{"formula": "CaCuZnGe2", "sg": "I-4m2", "xc": "r2SCAN", "Cu quadrupolar coupling constant CQ (absolute value) [MHz]": 7.49, "position of the highest-frequency peak in the copper NQR spectrum [MHz]": 3.74, "Vzz at the Zn nucleus [×10²¹ V/m²]": -2.19, "Zn quadrupolar asymmetry parameter ηQ": 0.00, "Zn quadrupolar coupling constant CQ (absolute value) [MHz]": 6.46, "position of the highest-frequency peak in the zinc NQR spectrum [MHz]": 1.94}